With r2SCAN+rVV10, we obtain for K₆Cl₅F [C2/m] a shortest K–F bond length of 2.82 angstrom and a shortest K–Cl bond length of 3.03 angstrom.

Calculations on titania [Fd-3m] with HSE06 yield a theoretical electronic band gap of 4.86 eV. As measured, TiO2 (phase not stated) has a band gap of 3.1 eV (298 K).

With r2SCAN+rVV10, we obtain for Ag₂SbBr₅ [Cm] a volume per atom of 31.3 Å^3/atom.

Calculations on electrons in SnS2 [R-3m] with r2SCAN + SOC yield a Seebeck coefficient α for a doping density of 1e+18/cm³ at 900 K of -691 μV K⁻¹, a Seebeck coefficient α for a doping density of 1e+19/cm³ at 900 K of -492 μV K⁻¹, a Seebeck coefficient α for a doping density of 1e+20/cm³ at 900 K of -297 μV K⁻¹ and a Seebeck coefficient α for a doping density of 1e+21/cm³ at 900 K of -120 μV K⁻¹.

With r2SCAN + SOC, we obtain for electrons as charge carriers in cobalt monoboride [Pnma] (remark: The undoped crystal's own electrons and holes change the coefficient by 10 μV/K or more up to 10²⁰ per cm³ at 300 K, up to 10²¹ at 600 K and up to 10²¹ at 900 K, and the second set's often at heavier doping and lower temperature too. Those values, of which some even have their sign reversed, hang on the overlap, and on giving electrons and holes the same relaxation time. r2SCAN can close a real gap. HSE06 gives these bands a gap of 0.11 eV) a peak τ-scaled power factor σS²/τ at 300 K of 19 ×10¹⁰ W/(m K² s), a peak τ-scaled power factor σS²/τ at 600 K of 22 ×10¹⁰ W/(m K² s) and a peak τ-scaled power factor σS²/τ at 900 K of 21 ×10¹⁰ W/(m K² s).

Calculations on MgMnO3 [R-3] with r2SCAN+U yield a formation energy of -2.39 eV per atom.

Calculations on gamma-tellurium(IV) oxide with r²SCAN yield a percentage change in lattice constant a for a volume change of 1% of 0.39, a Δb/b (%) per 1% ΔV/V of 0.29 and a Δc/c0 in percent at a ΔV/V0 of 1% of 0.32.

With r2SCAN + SOC, we obtain for LiCd₂CrF₈ [Cmmm] a Cr orbital magnetic moment (spin quantization axis along b) of -0.028 μB and a local orbital moment on Cr for spin quantisation along the a axis of -0.027 μB.

With HSE12s, we obtain for the YSc₂S₃ (11-20) surface [P-3m1] (film 3.7 angstroms in thickness) a density of states within about 0.2 eV of the Fermi energy of 0.828 states/eV per atom.

With r²SCAN, we obtain for rock-salt barium monotelluride a theoretical electronic band gap of 1.93 eV.

Calculations on GdY₂N₃ [P-3m1] with r²SCAN yield a shortest Y–N bond length of 2.45 angstrom and a shortest Gd–N bond length of 2.48 angstrom.

Calculations on Sr₃TiV₂O₉ [C2] with r2SCAN+U yield a total magnetic moment per atom of 0.00 μB/atom.